Formula; Symmetry; Theory; Electronic heat capacity coefficient γel [mJ/(mol K²)]
CaZrAs2; R-3m; PBEsol with the coupling to phonons; 1.89
Zr6ON2; Pnnm; PBEsol with the coupling to phonons; 23.27
Ti2Nb2V3Zn5; P-6m2; PBEsol with the coupling to phonons; 30.87
Nd2Zn2Ga3; Cmcm; PBEsol with the coupling to phonons; 9.05